Calculations on KYMgSeS2 [R3m] with r²SCAN yield a density of 3.13 g/cm3, a signed distance to the hull of all other phases (positive above) of 33 meV atom⁻¹ and a cohesive energy of 4.46 eV per atom.

Calculations on Ag₃HfO₅Rh [No. 2] with r²SCAN yield a density of 8.10 g/cm3, a signed distance to the hull of all other phases (positive above) of 44 meV atom⁻¹ and a cohesive energy of 4.90 eV per atom.

With HSE, we obtain for ScInCrWO$_{8}$ [P3m1] a density of 4.042 g/cm3, a mean nearest-neighbour distance of 1.822 Å, a length of lattice vector a of 5.712 Å, a c-axis lattice parameter of 7.614 Å and an average bond length from Cr to its 4 closest atoms of 1.636 Å.

Calculations on MgAlRhO$_{4}$ [Imma] with r²SCAN yield a density of 5.04 g/cm3, a signed distance to the hull of all other phases (positive above) of -11 meV atom⁻¹ and a cohesive energy of 5.54 eV per atom.